Calculated properties

When the Cu3Au(111)/single-layer MoSe2 junction is calculated with r2SCAN+rVV10 with HSE06 band edges (remark: this method failed a lab check: a barrier's change between two contacts, against spectra), the electron barrier is 0.614 eV and the hole barrier is 1.19 eV.
When GdSi on Ge(001) is calculated with r2SCAN with HSE06 band edges (remark: 4f levels left out), the electron barrier is 0.34 eV and the hole barrier is 0.32 eV.
We ran r2SCAN with HSE06 band edges on a Ta5Si3/InGaP2(001) Schottky junction (remark: this method failed its lab check) and found that its electron barrier is 0.52 eV and its hole barrier is 1.22 eV.
When Pt substituting for Ni at the type-B NiSi2(111)/Si(111) interface (1.95·10¹⁴ at./cm²) is calculated with hybrid DFT (HSE06) (remark: an idealized interface; the same calculation in r2SCAN failed its lab check), the electron barrier is 0.86 eV and the hole barrier is 0.29 eV.
We ran r2SCAN with HSE06 band edges on a Cu2As/c-BN(001) Schottky junction (remark: this method failed its lab check) and found that its electron barrier is 3.26 eV and its hole barrier is 2.52 eV.
When a ScSi/Si(100) Schottky junction, with Te segregated at the interface is calculated with r2SCAN with HSE06 band edges (remark: this method failed a lab check: a barrier's change on adding atoms), the electron barrier is 0.254 eV and the hole barrier is 0.865 eV.
When the Mo(110)/single-layer SnO junction is calculated with r2SCAN+rVV10 with HSE06 band edges (remark: this method failed a lab check: a barrier's change between two contacts, against spectra), the electron barrier is 1.776 eV and the hole barrier is 2.213 eV.
We ran r2SCAN+rVV10 with HSE06 band edges on the tetragonal TaO2(100)/hexagonal BN(0001) contact (remark: this method failed a lab check: a barrier's change between two metals on one substrate) and found that its electron barrier is 3.38 eV and its hole barrier is 2.14 eV.
We ran r2SCAN+rVV10 with HSE06 band edges on Fm-3m Ag(111) on R-3m YOF(0001) (remark: this method failed a lab check: a barrier's change between two metals on one substrate) and found that its electron barrier is 3.08 eV and its hole barrier is 3.58 eV.
When Gd3Si5 on GaN(000-1) is calculated with r2SCAN with HSE06 band edges (remark: this method failed its lab check; 4f levels left out), the electron barrier is 0.52 eV and the hole barrier is 2.63 eV.
We ran r2SCAN with HSE06 band edges on a CaGe/Ge(100) Schottky junction and found that its electron barrier is 0.47 eV and its hole barrier is 0.18 eV.
We ran r2SCAN+rVV10 with HSE06 band edges on the cubic Pt(110)/rhombohedral SrCN2(01-12) contact (remark: this method failed a lab check: a barrier's change between two metals on one substrate) and found that its electron barrier is 2.59 eV and its hole barrier is 1.82 eV.
We ran r2SCAN+rVV10 with HSE06 band edges on monolayer SnO on Ti(10-11) (remark: this method failed a lab check: a barrier's change between two contacts, against spectra) and found that its electron barrier is 1.664 eV and its hole barrier is 2.324 eV.
When the cubic ScPt3(100)/tetragonal AgIn5Se8(001) contact is calculated with r2SCAN+rVV10 with HSE06 band edges (remark: this method failed a lab check: a barrier's change between two metals on one substrate), the electron barrier is 0.514 eV and the hole barrier is 0.667 eV.
When an Y/Ga2AsP(001) Schottky junction is calculated with r2SCAN with HSE06 band edges (remark: this method failed a lab check: a barrier's change between two contacts on one III–V crystal; this method failed a lab check: a barrier's change between two nitrides or other such compounds on Si or Ge), the electron barrier is 0.57 eV and the hole barrier is 1.23 eV.
We ran r2SCAN+rVV10 with HSE06 band edges on P6/mmm MgB2(0001) on P-3m1 SnSe2(0001), fit 2 (remark: this method failed a lab check: a barrier's change between two metals on one substrate) and found that its electron barrier is 0.150 eV and its hole barrier is 1.12 eV.
We ran r2SCAN with HSE06 band edges on a Ti3Ga/BeTe(001) Schottky junction (remark: this method failed its lab check) and found that its electron barrier is 1.75 eV and its hole barrier is 0.66 eV.
We ran r2SCAN with HSE06 band edges on ScAl3 on BAs(001) (remark: this method failed its lab check) and found that its electron barrier is 0.97 eV and its hole barrier is 0.79 eV.
We ran r2SCAN with HSE06 band edges on a Ta2Co/ZnO(10-10) Schottky junction (remark: this method failed its lab check) and found that its electron barrier is -0.51 eV and its hole barrier is 3.01 eV.
We ran r2SCAN with HSE06 band edges on a MoSi2/Si(111) Schottky junction, with S segregated at the interface (remark: this method failed its lab check) and found that its electron barrier is 0.42 eV and its hole barrier is 0.70 eV.
We ran r2SCAN+rVV10 with HSE06 band edges on the hexagonal AlB2(0001)/rhombohedral Ga2O3(0001) contact (remark: this method failed a lab check: a barrier's change between two metals on one substrate) and found that its electron barrier is 0.05 eV and its hole barrier is 4.59 eV.
We ran r2SCAN+rVV10 with HSE06 band edges on I41md TaAs(103) on Pnma Sb2Se3(101) (remark: this method failed a lab check: a barrier's change between two metals on one substrate) and found that its electron barrier is 0.280 eV and its hole barrier is 1.06 eV.
When a-ScO0.91N0.39 on top of SiGe is calculated with r2SCAN with hybrid band edges (remark: a learned potential made the glass; this method failed its lab check), the electron barrier is 1.662 eV and the hole barrier is 1.426 eV.
We ran r2SCAN+rVV10 with HSE06 band edges on P213 PdGa(100) on R-3 CaMgC2O6(10-14) (remark: this method failed a lab check: a barrier's change between two metals on one substrate) and found that its electron barrier is 3.08 eV and its hole barrier is 4.12 eV.
We ran r2SCAN with HSE06 band edges on a TaSi2/Si(100) Schottky junction, with Ca segregated at the interface (remark: this method failed its lab check) and found that its electron barrier is 0.30 eV and its hole barrier is 0.82 eV.
When the cubic Ca(100)/hexagonal MgMoN2(10-10) contact, lattice match 2 is calculated with r2SCAN+rVV10 with HSE06 band edges (remark: this method failed a lab check: a barrier's change between two metals on one substrate), the electron barrier is 1.19 eV and the hole barrier is 0.0849 eV.
When the hexagonal TaS2(0001)/hexagonal Al5C3N(0001) contact is calculated with r2SCAN+rVV10 with HSE06 band edges (remark: this method failed a lab check: a barrier's change between two metals on one substrate), the electron barrier is 1.83 eV and the hole barrier is 0.474 eV.
When Fm-3m PrH2(110) on Pnnm CaBr2(110) is calculated with r2SCAN+rVV10 with HSE06 band edges (remark: this method failed a lab check: a barrier's change between two metals on one substrate; 4f levels left out), the electron barrier is 0.744 eV and the hole barrier is 5.14 eV.
We ran r2SCAN with HSE06 band edges on a Mg5Ga2/Si(110) Schottky junction (remark: this method failed its lab check) and found that its electron barrier is 0.55 eV and its hole barrier is 0.56 eV.
When the tetragonal NbIr(110)/hexagonal ZnS(10-10) [4H polytype] contact is calculated with r2SCAN+rVV10 with HSE06 band edges (remark: this method failed a lab check: a barrier's change between two metals on one substrate), the electron barrier is 1.41 eV and the hole barrier is 2.03 eV.
We ran r2SCAN+rVV10 with HSE06 band edges on the hexagonal Ti2AlN(0001)/rhombohedral BaTiO3(11-20) contact (remark: this method failed a lab check: a barrier's change between two metals on one substrate) and found that its electron barrier is 0.21 eV and its hole barrier is 3.46 eV.
We ran r2SCAN+rVV10 with HSE06 band edges on Fd-3m LaNi2(100) on P63mc AlN(11-20) (remark: this method failed a lab check: a barrier's change between two metals on one substrate) and found that its electron barrier is 2.57 eV and its hole barrier is 3.08 eV.